LuNi (I4_1/amd, no. 141) / r2SCAN / net moment 0.00 μB/formula unit
CrCdInF6 (P312, no. 149) / LDA+U (remark: another spin order may be lower) / net moment 3.00 μB/formula unit
Cd4TeSe3 (P-43m) / r2SCAN+rVV10 / magnetic moment per formula unit 0.00 μB
AlGeSe3 (R-3, no. 148) / r2SCAN+D4 / net moment per formula unit 0.00 μB
Y2ZnPbBi (R3m) / r2SCAN / net moment 0.00 μB/formula unit
Ba2Ca3FeAl8 (R3m, no. 160) / PBE (remark: another spin order may be lower) / magnetic moment per formula unit 2.20 μB
CdPdCl6 (R3, no. 146) / r2SCAN+rVV10 / magnetic moment per formula unit 0.00 μB
Cu2HfRuS5 (I-4, no. 82) / r2SCAN+rVV10 (remark: the magnetic order is undecided) / net magnetic moment 0.20 μB/formula unit
Ge2Te3 (P6_3/mmc, no. 194) / rev-vdW-DF2 / total spin moment per formula unit 0.00 μB
Ra2LaSbO6 (Fm-3m, no. 225) / r2SCAN / net magnetic moment 0.00 μB/formula unit
Co3Pt7 (C2/m, no. 12) / r2SCAN / magnetic moment 8.75 μB/formula unit
Co6Pd5 (P-1, no. 2) / r2SCAN (remark: the magnetic order is undecided) / magnetic moment per formula unit 13.54 μB
Cu2CoTiSe4 (I-42m, no. 121) / LDA (remark: another spin order may be lower) / net magnetic moment 3.00 μB per formula unit
Nb2Mo4O17 (P-1) / r2SCAN / net magnetic moment 0.00 μB per formula unit
Li2VSiO5 (P4/nmm) / r2SCAN+U (remark: the magnetic order is undecided) / total magnetic moment 0.00 μB per formula unit
orthorhombic perovskite calcium ruthenium trioxide / HSE06 / net moment per formula unit 2.0 μB
AgTaCl6 (R-3, no. 148) / r2SCAN+rVV10 / M_tot 0.00 μB per formula unit
LaAg2In (Fm-3m) / PBE / total magnetic moment 0.00 μB/formula unit
CuS (P-3m1) / r2SCAN / net magnetic moment 0.00 μB/formula unit
CuCrTe2 (Cm, no. 8) / PBEsol (remark: not the ground state) / net moment m per formula unit 0.00 μ_B
Nb8AuIn (P4mm) / r2SCAN / total spin moment per formula unit 0.00 μB
CsKHfTe3 (Cmcm, no. 63) / PBE / net moment m per formula unit 0.00 μ_B
AgSi2BP4 (I-42m, no. 121) / HSE06+D3 / net moment 0.00 μB/formula unit
CsMgNpSe2S (Cmcm, no. 63) / r2SCAN / total spin moment 4.00 μB/formula unit